First-principles data

We ran PBEsol+DMFT on Zr2MoGe2 in P4/mbm (+3% biaxial strain in the (100) plane) and found that its γ is 3.555 mJ/(mol K²). When ordered Ta0.5Nb0.5RuCoAl in P-4m2 (2/2 superlattice) is calculated with PBEsol+DMFT, the γ is 17.780 mJ/(mol K²).